Simulation summary

When AuBi in P6₃/mmc, #194 is calculated with r2SCAN+SOC, the unit cell volume (Z = 2) is 103.0 Å³.